{"formula": "rhombohedral Bi", "sg": "R-3m", "xc": "BLYP", "unit cell volume (hexagonal axes, 6 atoms) [Å³]": 256.4}
{"formula": "Zr2CuIn", "sg": "P4/mmm", "xc": "r2SCAN", "unit cell volume (4 atoms) [Å³]": 77.92}
{"formula": "NbMoN2", "sg": "Pmm2", "xc": "PBEsol", "unit cell volume [Å³]": 41.04, "number of formula units Z": 1}
{"formula": "Ta2RuN3", "sg": "P3", "xc": "PBEsol", "unit cell volume (Z = 2) [Å³]": 132.6, "volume per atom [Å³]": 11.05}